First-principles data

When bcc F6S is calculated with the Bethe-Salpeter equation for an X-ray absorption spectrum (on r²SCAN's bands), the cross-section at the first peak of the F K edge by the Bethe-Salpeter equation is 2.91 Mb.